First-principles data

## MgHgSe2 [Pmn21]
r2SCAN results
cell volume V: 222.6 Å³
number of formula units Z: 2
volume per atom: 27.83 Å³

## C1 Ga1 Li1 [F-43m, no. 216]
MS2 results
unit cell volume: 123.9 Å³
number of formula units Z: 4
volume per atom: 10.32 Å³

## CSi5 [R32]
N12 results
volume of the conventional unit cell (hexagonal axes, Z = 6): 550.6 Å³

## Ge2 Ir1 Pt3 Si2 [Pm, no. 6]
PBE results
conventional cell volume: 127.9 Å³
number of atoms in the cell: 8
volume per atom: 15.99 Å³

## Ca2 Sr1 Te3 [C2/c, no. 15]
MACE-MPA-0 (machine-learned potential) results
cell volume V (24 atoms): 828.7 Å³

## Ag2 Au5 [R-3m, no. 166]
AM05 results
cell volume (hexagonal axes, Z = 3): 359.4 Å³
volume per atom: 17.11 Å³

## Ac2 Ag1 Rb1 S4 [Cmcm, no. 63]
r²SCAN+rVV10 results
cell volume V (Z = 4): 938.6 Å³

## Ba1 Ca1 O6 Ti2 [Amm2, no. 38]
PBE results
unit cell volume: 252.4 Å³
number of formula units Z: 2
volume per atom: 12.62 Å³

## Br3 Cl1 Np1 [Pmma, no. 51]
r²SCAN+rVV10 results
unit cell volume (10 atoms): 331.4 Å³
volume per atom: 33.14 Å³

## Al1 Fe1 La2 O6 [C2/m, no. 12]
MACE-MPA-0 (machine-learned potential) results
volume of the unit cell: 237.3 Å³
number of atoms in the cell: 20

## CrGeSTe [R-3m]
r2SCAN results
remark: doubtful: it relaxed to a cell whose proportions differ from the given one's by over 8%
unit cell volume (hexagonal axes): 535.8 Å³
number of formula units Z: 6

## Ba2 Ca1 O9 Ti3 [Cmmm, no. 65]
rigid-ion Morse (force field) results
unit cell volume: 370.6 Å³
number of atoms in the cell: 30

## C5H5Br2N [Pca2_1, no. 29]
vdW-DF3-opt2 results
unit cell volume (Z = 4): 667.5 Å³

## In1 Ir1 Li2 [F-43m, no. 216]
r2SCAN results
unit cell volume (Z = 4): 245.6 Å³

## Ga7AlSe8 [P3m1]
HSE06+D3(BJ) results
volume of the conventional unit cell (16 atoms): 377.9 Å³

## Ge2 Si4 W3 [C2/m, no. 12]
MACE-MPA-0 (machine-learned potential) results
unit cell volume: 253.4 Å³
number of formula units Z: 2

## Zr3HfSe8 [Pmm2]
PET-OMat-S+D3(BJ) (machine-learned potential) results
cell volume: 308.5 Å³
number of formula units Z: 1

## Al2 As1 B3 P4 [R3m, no. 160]
r2SCAN results
volume of the conventional unit cell (hexagonal axes, Z = 3): 464.4 Å³
volume per atom: 15.48 Å³

## Na1 O12 Sr4 Ta3 [Im-3m, no. 229]
HSE06 results
volume of the conventional unit cell (Z = 2): 536.2 Å³

## aluminium oxychloride (AlOCl) [Pca2_1, no. 29]
r²SCAN+rVV10 results
volume of the unit cell: 220.2 Å³
number of formula units Z: 4

## Ag1 Ir2 Sn2 [P-3m1, no. 164]
vdW-DF-cx results
cell volume (Z = 1): 94.06 Å³

## Au1 In2 O6 Sc1 [P-1, no. 2]
SCAN+rVV10 results
unit cell volume: 120.2 Å³
number of atoms in the cell: 10

## Co1 Ni4 Si10 [I4/mmm, no. 139]
PBEsol results
unit cell volume (Z = 2): 389.2 Å³
volume per atom: 12.97 Å³

## Co2 Ge1 Pt2 Si1 [P3m1, no. 156]
PBEsol results
cell volume: 80.24 Å³
number of formula units Z: 1